Computed values

r²SCAN+rVV10 gives Y2La2CSb2 (#139) a hydrostatic bulk modulus of 70.3 GPa.